DFT results

At the HSE06 hybrid DFT level, Al3 Cu1 Ni1 Pt1 (No. 99) shows a unit cell volume (Z = 1) of 78.90 Å³.
According to r2SCANh, Cd7 Cu16 S32 Sn8 Sr1 (No. 121) has a unit cell volume of 2744 Å³ and a number of formula units Z of 2.